Computed values

We ran DFT (LDA) on RuNb3O8 [Immm] and found that its unit-cell volume (24 atoms) is 267.6 Å³. We ran rVV10 on TaPt2SSe5 [P3m1] and found that its volume of the conventional unit cell (Z = 1) is 199.7 Å³ and its volume per atom is 22.18 Å³. When ScGa3O6 [C2/m] is calculated with DFT-r2SCAN, the unit-cell volume (Z = 4) is 445.2 Å³. When ScCo2Ga3 [P6/mmm] is calculated with DFT-PBEsol, the cell volume V is 256.9 Å³ and the number of atoms in the cell is 18.